compound, symmetry, system, theory, result
triclinic Cr3Rh3S8, "P-1, #2", -, "PBEsol+DMFT at 600 K with a fixed double counting, paramagnetic", paramagnet's gap by DMFT 0.0 eV; largest instantaneous local moment along one axis by DMFT 3.58 μB; paramagnet's largest lasting local moment along one axis by DMFT 3.37 μB
hexagonal Cr2CAs, "P6_3/mmc, #194", "double counting: fixed, bands: pbesol, kelvin: 600", "PBEsol+DMFT at 600 K with a fixed double counting, paramagnetic", "paramagnet's gap by DMFT 0.0 eV; mass enhancement by DMFT 1.67; electronic heat capacity coefficient γ by DMFT, per formula unit 17.7 mJ/(mol K²); paramagnet's largest lasting local moment along one axis by DMFT 0.60 μB; largest instantaneous local moment along one axis by DMFT 2.02 μB"